When CsRbFe₂F₈ (P4/nmm) is calculated with PBE+U, the volume of the conventional unit cell is 401.0 Å³ and the number of formula units Z is 2.